SrCu3Sn4O12 [Im-3] by r2SCAN+DMFT at 600 K, paramagnetic → largest instantaneous local moment along one axis by DMFT 0.94 μB, paramagnet's largest lasting local moment along one axis by DMFT 0.85 μB